Computed values

| crystal | space group | functional | remark | result |
|---|---|---|---|---|
| Ni2YB2C | I4/mmm | revPBE | - | unit cell volume (12 atoms) 133.0 Å³; volume per atom 11.08 Å³ |
| GaAl | P4/mmm | DFT (PBE) | - | unit cell volume 35.11 Å³; number of formula units Z 1; volume per atom 17.55 Å³ |
| Zn2AuTi | P4/mmm | DFT (PBEsol) | - | unit cell volume (Z = 1) 60.97 Å³; volume per atom 15.24 Å³ |
| Mn4Zn3GaGe4 | Amm2 | MACE-MPA-0 (machine-learned potential) | - | unit cell volume (Z = 2) 357.0 Å³; volume per atom 14.88 Å³ |
| SnBe4S4 | Cm | r2SCAN+rVV10 | - | unit cell volume (Z = 16) 2277 Å³; volume per atom 15.81 Å³ |
| MoCo5Al2 | R-3m | DFT (r2SCAN) | doubtful | unit cell volume (hexagonal axes) 288.6 Å³; number of formula units Z 3; volume per atom 12.02 Å³ |
| MoHfSi | Pnma | DFT (PBEsol) | - | unit cell volume (Z = 4) 194.0 Å³ |
| NiRb2Sb2 | Cmcm | DFT (r2SCAN) | - | unit cell volume (20 atoms) 687.4 Å³ |
| GaAl3Te4 | I-42m | DFT (PBE) | - | unit cell volume 456.9 Å³; number of atoms in the cell 16 |
| 15R-ZnS | - | DFT (LDA) | - | unit cell volume (hexagonal axes, 30 atoms) 561.4 Å³; volume per atom 18.71 Å³ |
| MnKO4 | Pnma | r2SCAN+U | - | unit cell volume 375.4 Å³; number of formula units Z 4 |
| GaCu2Ag | P4/mmm | r2SCAN-L | - | unit cell volume 56.16 Å³; number of atoms in the cell 4; volume per atom 14.04 Å³ |
| AgLiBeGeS4 | I-4 | hybrid DFT (HSE06) | - | unit cell volume 304.0 Å³; number of atoms in the cell 16; volume per atom 19.00 Å³ |
| TiP2O6F2 | P-3m1 | HSE06+D3 | - | unit cell volume 141.8 Å³; number of atoms in the cell 11; volume per atom 12.89 Å³ |
| Ti2HfS6 | P-31m | r2SCAN+D3(BJ) | - | unit cell volume (9 atoms) 180.9 Å³ |
| BiAlBa2O6 | Fm-3m | DFT (PBEsol) | - | unit cell volume 532.4 Å³; number of formula units Z 4; volume per atom 13.31 Å³ |
| HfMgAsP | P2/m | PET-OMat-S (machine-learned potential) | - | unit cell volume 158.9 Å³; number of formula units Z 2 |
| Sr2K5As3 | I4/mmm | PET-OMat-S+D3(BJ) (machine-learned potential) | - | unit cell volume (Z = 2) 695.7 Å³ |
| hexagonal Pd2Si | - | DFT (PBEsol) | - | unit cell volume 124.8 Å³; number of atoms in the cell 9 |
| HfPdGa | P-6m2 | DFT (PBE) | - | unit cell volume 51.96 Å³; number of atoms in the cell 3 |
| Al2Ga3P2Sb3 | Cm | WC | - | unit cell volume 507.7 Å³; number of atoms in the cell 20 |
| rock-salt ZrC | Fm-3m | DFT (PBEsol) | - | unit cell volume (Z = 4) 101.8 Å³ |
| W5Ge3 | I4/mcm | DFT (PBEsol) | - | unit cell volume (32 atoms) 480.0 Å³ |
| AlIr5Sc2B2 | P4/mbm | DFT (PBE) | - | unit cell volume (20 atoms) 269.4 Å³ |